Simulation summary

- GeTe2 [I-42d]: r2SCAN+rVV10 density 5.34 g/cm³, energy above competing phases 24 meV/atom, cohesive energy 3.02 eV/atom
- tetragonal CsNaVF₂Br₄ [I4̄m2, No. 119]: HSE06 calculated band gap 2.6 eV
- Mg3Pd5Ag [P63/mcm]: r2SCAN interband ε2 (0.5 eV) 67, interband ε2 (0.75 eV) 30, interband ε2 (1 eV) 23, interband ε2 (1.25 eV) 19, interband ε2 (1.5 eV) 15, interband ε2 (2 eV) 13
- rhombohedral Fe₃Co [R3̄m, No. 166]: r2SCAN magnetisation 2.49 T, spin polarisation at Fermi level -20 %; vs experiment: Fe3Co (phase not stated): saturation magnetisation 2.504 T (298 K)
- Mn4P6ON12 [I-43m]: r2SCAN nearest neighbours (P–N) 1.63 Å, nearest neighbours (Mn–O) 2.08 Å
- orthorhombic YPdGe₂ [Cmcm, No. 63]: r2SCAN interband ε2 (3 eV) 12, interband ε2 (5 eV) 8.7
- cubic LuHO (lutetium oxyhydride) [F4̄3m, No. 216]: r2SCAN calculated least direct gap 4.55 eV
- rhombohedral CaYS₂ [R3̄m, No. 166]: r2SCAN resistivity from phonons at 300 K (in the basal plane) 20.17 μΩ cm, resistivity from phonons at 300 K (along c) 28.37 μΩ cm, electron-phonon coupling constant λ 0.339, electrons' mean free path at 300 K 7.811 nm